Calculated properties

Compound	Space group	System	Theory	Seebeck coefficient calculated with AMSET at 900 K and a hole concentration of 10¹⁹ cm⁻³ [μV K⁻¹]	Maximum p-type power factor at 900 K from AMSET [μW/(cm K²)]	Maximum p-type power factor along the best axis at 900 K from AMSET [μW/(cm K²)]	Ratio of the maximum p-type power factor along the best axis to the worst-axis power factor at the same carrier concentration (AMSET, 900 K)	Peak p-type ZT at 900 K with an assumed lattice thermal conductivity
Mg3SeS2	P-3m1, no. 164	temperature: 900, bands: hse06, carriers: holes, doping: 19	AMSET without the carriers' screening of phonons (r2SCAN's bands fitted to HSE06's, with spin-orbit coupling)	434	3.9	5.6	8.6	0.23